r²SCAN run on SrAlH5 in Pbcm (remark: without LO-TO splitting) finished: highest phonon wavenumber at q = 0 (without LO–TO splitting) = 1799 cm-1
r2SCAN+U run on MnSnMoO6 in P42nm finished: mean Mn spin magnetic moment including the spin polarization it induces = 4 μ_B, mean Mo spin magnetic moment including the spin polarization it induces = 1 μ_B
r²SCAN run on Rb2Ni2NpS4 in C2/m finished: magnetisation μ0M = 0.056 T, spin polarization ratio at the Fermi level = 100 %
r²SCAN run on CuIn4SbS8 in R3m finished: onset of interband transitions = 1.61 eV, solar absorptance of an opaque sample = 71 %, daylight transmission at 10 nm thickness = 55 %, spectral extent of optical hyperbolicity = 0.00 eV, mean imaginary dielectric constant ε₂ due to interband transitions at wavelengths of 800 to 2500 nm = 0.45
r2SCAN+rVV10 run on CaPtBr₅ in No. 15 finished: platinum 5d occupation number per atom = 8.5, mean energy of the filled platinum 5d states measured from the Fermi level = -3.46 eV, bromine 4p occupation number per atom = 5.4, mean energy of the filled bromine 4p states measured from the Fermi level = -3.01 eV
r²SCAN run on SiSnO4 in Cmmm finished: lowest Γ-point phonon frequency excluding acoustic modes (imaginary reported as negative) = 150.2 cm-1, κl,avg (300 K) = 29.97 W/(m K), average lattice thermal conductivity of the isotopically pure crystal at 300 K = 31.16 W/(m K)
GGA-PBEsol run on ordered Al₀.₅In₀.₅Sc in No. 63 finished: modulus of rigidity (Hill average) = 26.09 GPa, isotropic Young's modulus in the Voigt–Reuss–Hill (VRH) scheme = 70.32 GPa, Poisson's ratio from the Hill-averaged bulk and shear moduli = 0.347, speed of sound (longitudinal, polycrystalline) = 4.847 km s⁻¹, isotropic aggregate VS = 2.344 km s⁻¹, Debye temperature from elastic constants = 287.7 K
r²SCAN run on Y₂InSbO₇ in No. 74 finished: shear modulus G = 94.8 GPa, tensile modulus = 242 GPa, transverse contraction ratio = 0.27, mass density = 6.18 g/cm^3, bulk modulus = 177 GPa, A^U = 0.06
r²SCAN run on ScP₃O₉ in No. 9 (remark: signs depend on the cell's orientation) finished: electro-optic coefficient r51 = -0.24 pm/V, electro-optic coefficient r62 = 0.10 pm/V, electro-optic coefficient r53 = -0.10 pm/V, electro-optic coefficient r31 = 0.01 pm/V
r²SCAN run on KAsF6 in R-3m, (10-11) surface, ending in half a plane of K over 2 F finished: mean in-plane tensile surface stress = -0.3 N/m
r²SCAN run on Ag₂InSe₂S (010) surface in No. 9, 18.7-Å-thick slab finished: average nearest-neighbor distance = 2.503 Å, film thickness (nucleus to nucleus) = 17.46 Å, separation of the closest pair of atoms = 2.425 Å
r²SCAN run on NbNi₂ in No. 71, biaxial ε∥ = +2.4%, (001) plane (remark: without LO-TO splitting) finished: highest phonon wavenumber at q = 0 (without LO–TO splitting) = 233 cm-1
r2SCAN + SOC run on BaLaIO₆ in No. 149 finished: valence-band spin splitting Δv = 0.00 meV, CB spin splitting = 0.00 meV
r2SCAN+U run on MnBPO₄(OH)₂ in No. 154 finished: EFG Vzz (B) = -0.35 ×10²¹ V/m², B quadrupolar asymmetry parameter ηQ = 0.83, magnitude of the B quadrupole coupling constant = 0.346 MHz, maximum boron nuclear quadrupole resonance (NQR) frequency = 0.192 MHz, EFG Vzz (P) = -2.13 ×10²¹ V/m², P quadrupolar asymmetry parameter ηQ = 0.58
GGA-PBEsol run on Nb₆NiGa in No. 200 finished: mean atomic volume = 16.3 Å^3/atom
r²SCAN run on AuZn3 in P63/mmc finished: intraband plasma frequency = 8.45 eV, r.m.s. Fermi speed = 13.9 ×10⁵ m/s, ρλ = 9.73 ×10⁻¹⁶ Ω m², smallest intraband plasma frequency = 8.39 eV, maximum Drude plasma frequency = 8.58 eV, ρλ product along the best axis = 9.39 ×10⁻¹⁶ Ω m²
r²SCAN run on Ti2Fe3Sn in P63/mmc finished: K0 = 124 GPa
HSE run on LiIrS₂ in No. 164 finished: lowest Γ-point phonon frequency excluding acoustic modes (imaginary reported as negative) = 155.9 cm-1
r²SCAN run on ordered CaIr₂Ga₁.₅Al₀.₅ in No. 115 finished: interband ε2 at 0.5 eV = 55, interband ε2 at 0.75 eV = 41, interband ε2 at 1 eV = 36, interband ε2 at 1.25 eV = 30, interband ε2 at 1.5 eV = 25, interband ε2 at 2 eV = 22
GGA-PBEsol run on Sr2FeWO6 in Fm-3m finished: lowest Γ-point phonon frequency excluding acoustic modes (imaginary reported as negative) = -120.0 cm-1
r²SCAN run on ZrAgAuIn in No. 216 finished: unscreened Drude plasma frequency ħω_p = 4.87 eV, first (lowest) plasmon energy = 12.13 eV, onset of interband transitions = 0.37 eV, solar absorptance of an opaque sample = 48 %, daylight transmission at 10 nm thickness = 21 %, mean imaginary dielectric constant ε₂ due to interband transitions at wavelengths of 800 to 2500 nm = 15
HSE run on SrPt₄As₆ in No. 148 finished: mean atomic volume = 19.6 Å^3/atom
r²SCAN run on CsV₃O₆(SeO₃)₂ in No. 173 finished: cv at 298 K = 0.516 J g⁻¹ K⁻¹
Boltzmann equation in r2SCAN+U run on MgMnO3 in R-3 finished: proportion of κ_lat due to intermode phonon tunnelling at 300 K (Boltzmann transport, r²SCAN+U) = 1.37 %, average frequency-normalised phonon broadening at 300 K from r2SCAN+U Boltzmann transport calculations = 0.78 %